{"compound": "Al0.867Mn0.133Sb", "space_group": "F-43m", "system": "random alloy", "method": "r2SCAN+rVV10", "ΔH_mix [meV atom⁻¹]": 15.3, "alloy interaction parameter [eV per shared site]": 0.264, "total spin moment per atom [μB/atom]": 0.27, "calculated density [g/cm3]": 4.33, "unit-cell volume increase over the Vegard value [%]": 0.1}
{"compound": "CaV0.375Sn0.625O3", "space_group": "No. 62", "system": "randomly mixed alloy", "method": "r2SCAN+U", "ΔH_mix [meV atom⁻¹]": 23.1, "alloy interaction parameter [eV per shared site]": 0.492, "calculated density [g/cm3]": 5.10}
{"compound": "In1.75Ga5.25Te10", "space_group": "No. 155", "system": "randomly mixed alloy", "method": "r2SCAN+rVV10", "ΔH_mix [meV atom⁻¹]": 4.1, "alloy interaction parameter [eV per shared site]": 0.053, "calculated density [g/cm3]": 5.50, "unit-cell volume increase over the Vegard value [%]": 0.3}
{"compound": "Cd0.375Zn0.625GeP2", "space_group": "No. 122", "system": "randomly mixed alloy", "method": "r2SCAN meta-GGA", "ΔH_mix [meV atom⁻¹]": 11.1, "alloy interaction parameter [eV per shared site]": 0.189, "calculated density [g/cm3]": 4.33, "unit-cell volume increase over the Vegard value [%]": 0.1}